Computed values

Formula; Symmetry; Theory; Result
MoWCd2O8; P2, No. 3; PBE+rVV10L; "unit cell volume 153.7 Å³; number of atoms in the cell 12"
TaHfSi; Pnma, No. 62; DFT (PBEsol); "cell volume (12 atoms) 206.5 Å³; volume per atom 17.21 Å³"
PtIr; R-3m, No. 166; TM; "unit cell volume (hexagonal axes, Z = 3) 87.30 Å³; volume per atom 14.55 Å³"
ZnB4Sb3; P1; r²SCAN+rVV10; "cell volume 430.1 Å³; number of atoms in the cell 24"
Au2LiP2; I4/mmm, No. 139; PET-OMAD-S (machine-learned potential); cell volume V (10 atoms) 176.5 Å³
Cu2HfIn; Fm-3m; DFT (r2SCAN); "unit cell volume (Z = 4) 256.0 Å³; volume per atom 16.00 Å³"
ZnLi2O2; P-3m1, No. 164; DFT (PBEsol); "unit cell volume (Z = 1) 43.25 Å³; volume per atom 8.651 Å³"
Zr3B4; Immm; DFT (r2SCAN); "unit cell volume 169.8 Å³; number of formula units Z 2; volume per atom 12.13 Å³"
scandium aluminate (ScAlO3); C2/m, No. 12; SevenNet-0+D3(BJ) (machine-learned potential); "cell volume 226.6 Å³; number of formula units Z 4"
Zn5HfSc2; I4/mmm, No. 139; DFT (r2SCAN); "cell volume V 270.9 Å³; number of formula units Z 2; volume per atom 16.93 Å³"
Ru2La3Si3; C2/m, No. 12; DFT (r2SCAN); "cell volume 373.1 Å³; number of atoms in the cell 16"
VInSr2O6; Fm-3m, No. 225; CHGNet 0.3.0 (machine-learned potential); "conventional cell volume (Z = 4) 523.5 Å³; volume per atom 13.09 Å³"